TaNb2N3 (P4/mmm); DFT (PBEsol); min. optical phonon freq. at Γ (imag. as negative): 143.8 cm⁻¹
ordered Mg0.75Zn0.25Se (P-43m), at 10 GPa; DFT (PBEsol); min. optical phonon freq. at Γ (imag. as negative): 27.10 cm⁻¹; average ε_∞: 5.297; directionally averaged long-wavelength refractive index: 2.301; linear birefringence (e-ray index minus o-ray index): 0.000
Y2AlSi2 (Immm), +1% biaxial strain in the (001) plane; DFT (r2SCAN); min. optical phonon freq. at Γ (imag. as negative): 138.6 cm⁻¹
BaCdGa (P63/mmc); DFT (PBEsol); min. optical phonon freq. at Γ (imag. as negative): 32.15 cm⁻¹
Pb4SnSTe4 (R-3m), +2% biaxial strain in the (10-10) plane, other dimensions held; DFT (r2SCAN); min. optical phonon freq. at Γ (imag. as negative): -51.36 cm⁻¹
ordered Ge0.3Si0.7 (R3m); GFN1-xTB (tight binding); min. optical phonon freq. at Γ (imag. as negative): 51.82 cm⁻¹
Ga3AlNAs3 (Pm); GFN1-xTB (tight binding); min. optical phonon freq. at Γ (imag. as negative): 40.72 cm⁻¹
YRuGe3 (I4mm); hybrid DFT (HSE06); min. optical phonon freq. at Γ (imag. as negative): 97.64 cm⁻¹
CaZrPbO5 (P-1), -1.2% uniaxial strain along [100]; DFT (PBEsol); min. optical phonon freq. at Γ (imag. as negative): 59.33 cm⁻¹; average ε_∞: 5.359; directionally averaged long-wavelength refractive index: 2.315
HfV2C3 (P-3m1); DFT (PBEsol); min. optical phonon freq. at Γ (imag. as negative): 140.8 cm⁻¹; basal-plane resistivity due to electron-phonon scattering at 300 K: 66.62 micro-ohm cm; phonon-limited resistivity along the c axis at 300 K: 56.28 micro-ohm cm; electron-phonon coupling constant λ: 0.795; electronic MFP λ_e (T = 300 K): 3.523 nm
MgGa4P4S (R3m); DFT (r2SCAN); min. optical phonon freq. at Γ (imag. as negative): 49.32 cm⁻¹; average ε_∞: 8.094; directionally averaged long-wavelength refractive index: 2.845
ordered LuHf0.5Zr0.5NO2 (C2); MACE-MPA-0+D3(BJ) (machine-learned potential); min. optical phonon freq. at Γ (imag. as negative): 78.74 cm⁻¹